Calculated properties

DFT (LDA) predicts that SrSe4 (Cmmm) has a cell volume V of 255.1 Å³ and a number of formula units Z of 2.